CdCuAgSiSe4 (I-4) by r2SCAN meta-GGA → unit cell volume (16 atoms) 382.6 Å³